DFT results

G₀W₀@r²SCAN run on TiGaN2 [P4/mmm], start: r²SCAN finished: G_0W_0(r²SCAN) QP spectral weight Z at the Fermi energy = 0.62, reduction in band dispersion at EF by G₀W₀ corrections to r²SCAN = 5 %, G0W0 occupied bandwidth (r2SCAN starting point) = 11.33 eV
G₀W₀@r²SCAN run on NbZrSrBaO6 [P4mm], start: r²SCAN finished: G_0W_0(r²SCAN) QP spectral weight Z at the Fermi energy = 0.594, reduction in band dispersion at EF by G₀W₀ corrections to r²SCAN = 5 %, G0W0 occupied bandwidth (r2SCAN starting point) = 1.28 eV